r2SCAN+rVV10 predicts that C₁₇H₂₃NO₄ [P1] has a volume of the unit cell (45 atoms) of 356.8 Å³ and a volume per atom of 7.930 Å³.

PET-OMAD-S (machine-learned potential) gives SrMg2N2 [P-3m1] a unit-cell volume (5 atoms) of 71.22 Å³ and a volume per atom of 14.24 Å³.

DFT (r2SCAN) predicts that In₂Pd₃Y [Pnma] has a volume of the unit cell (24 atoms) of 457.9 Å³.

DFT (r2SCAN) predicts that Co₃Pt [Pmma] has a volume of the unit cell (Z = 2) of 97.68 Å³.

r2SCAN+rVV10 predicts that AlAsO₄ (aluminium arsenate) [P3₁21] has a volume of the conventional unit cell of 239.8 Å³, a number of atoms in the cell of 18 and a volume per atom of 13.32 Å³.

DFT (r2SCAN) predicts that La2Er2Mg2InAl [Fmm2] has a volume of the conventional unit cell of 871.4 Å³, a number of atoms in the cell of 32 and a volume per atom of 27.23 Å³.

HSE06+D3 predicts that CuAsSe2 [Pnma] has a unit-cell volume of 332.0 Å³ and a number of formula units Z of 4.

MS-B86bl predicts that AgY₂ [P4/mmm] has a volume of the unit cell of 164.1 Å³ and a number of atoms in the cell of 6.